compound, symmetry, theory, result
Ir1 O4 V1, Cmcm, r2SCAN+U, unit-cell volume (24 atoms) 296.4 Å³
Hf1 N5 Zr4, Immm, PBE, unit-cell volume 242.8 Å³; number of formula units Z 2
Pb1 Sr4 Te5, I4/mmm, HSE06, unit-cell volume 740.1 Å³; number of atoms in the cell 20
Cd1 K1 Lu1 Te3, Cmcm, r2SCAN+rVV10, unit-cell volume (24 atoms) 791.8 Å³
Al1 Ga1 P2, P-4m2, HSE06+D3, unit-cell volume 79.24 Å³; number of formula units Z 1
Ag1 La2 Si1, Fm-3m, HSE06, unit-cell volume 426.3 Å³; number of formula units Z 4; volume per atom 26.65 Å³
Ta3AlC2 MAX phase, -, LDA, unit-cell volume 154.6 Å³; number of atoms in the cell 12
Cr1 N5 Nb4, R-3m, PET-OMat-S (machine-learned potential), unit-cell volume (hexagonal axes) 316.7 Å³; number of atoms in the cell 30